First-principles data

Q: What does PBEsol give for GeTi2O6 (C222)?
A: The unit cell volume is 340.2 Å³ and the number of atoms in the cell is 18.

Q: What does r2SCAN give for Sr3AsBr3 (Pm-3m)?
A: The unit-cell volume (7 atoms) is 244.9 Å³.

Task: estimate the WC result for Ti3MoGa2 (Cmmm).
Answer: cell volume 184.7 Å³ and number of atoms in the cell 12

Q: What does r2SCAN+rVV10 give for Al5Sb4P (P-4m2)?
A: The unit cell volume is 2177 Å³ and the number of atoms in the cell is 80.

Task: estimate the r2SCAN result for Ta3B (P4/mbm).
Answer: cell volume V 944.0 Å³ and number of atoms in the cell 64

Task: estimate the r2SCAN result for BaAlRhO4 (Pmmn).
Answer: unit cell volume 374.9 Å³, number of formula units Z 4 and volume per atom 13.39 Å³

Q: What does r2SCAN+rVV10 give for KCeMnTe3 (Cmcm)?
A: The unit cell volume (24 atoms) is 836.4 Å³ and the volume per atom is 34.85 Å³.

Task: estimate the r2SCAN result for Ca8Y2Ni16GeSi3 (P21/c).
Answer: unit cell volume 928.2 Å³, number of formula units Z 2 and volume per atom 15.47 Å³

Task: estimate the mBEEF result for CdTiN2 (I41/amd).
Answer: cell volume (16 atoms) 184.9 Å³ and volume per atom 11.55 Å³

Q: What does PET-OMat-S (machine-learned potential) give for AgAuSn (I4mm)?
A: The unit cell volume (6 atoms) is 123.6 Å³ and the volume per atom is 20.60 Å³.

Q: What does MS-B86bl give for InAl4Sb5 (Cm)?
A: The volume of the unit cell is 621.2 Å³ and the number of formula units Z is 2.

Task: estimate the PBEsol result for Pb4SnSSe4 (R3m).
Answer: volume of the unit cell (hexagonal axes) 822.0 Å³ and number of formula units Z 3

Q: What does PBE give for Cd4SSeTe2 (C2/m)?
A: The conventional cell volume is 413.0 Å³, the number of formula units Z is 2 and the volume per atom is 25.82 Å³.

Q: What does r2SCAN give for Co3Ni3Sn2 (R3m)?
A: The unit cell volume (hexagonal axes, Z = 3) is 312.4 Å³.

Task: estimate the r2SCAN result for Mg3WN4 (Pmn21).
Answer: volume of the unit cell (16 atoms) 205.4 Å³ and volume per atom 12.84 Å³

Q: What does PBEsol give for B2 TiFe?
A: The unit cell volume is 24.91 Å³ and the number of formula units Z is 1.

Q: What does r2SCAN give for Y4Rh7Bi6 (Im-3m)?
A: The conventional cell volume (Z = 2) is 712.6 Å³.

Q: What does r2SCAN give for cubic zirconium mononitride?
A: The unit cell volume is 96.57 Å³ and the number of formula units Z is 4.

Task: estimate the MACE-MPA-0 (machine-learned potential) result for CaMoO3 (Cmcm) (remark: doubtful: it relaxed to a cell whose proportions differ from the given one's by over 8%).
Answer: unit cell volume 247.9 Å³ and number of atoms in the cell 20

Q: What does r2SCAN give for Tb3Al2 (P42/mnm)?
A: The unit-cell volume is 520.6 Å³, the number of atoms in the cell is 20 and the volume per atom is 26.03 Å³.

Q: What does r2SCAN+rVV10 give for CuIn3SnP4 (R3m)?
A: The unit-cell volume (hexagonal axes, 27 atoms) is 701.5 Å³ and the volume per atom is 25.98 Å³.

Task: estimate the MACE-MPA-0 (machine-learned potential) result for Zn4S3O (P-43m).
Answer: unit-cell volume (8 atoms) 142.9 Å³

Task: estimate the r2SCAN result for HfTiSnSiO8 (I-4m2).
Answer: unit cell volume 272.7 Å³ and number of formula units Z 2

Task: estimate the LDA result for ZnGeHf2O6 (R3).
Answer: conventional cell volume (hexagonal axes, 30 atoms) 353.1 Å³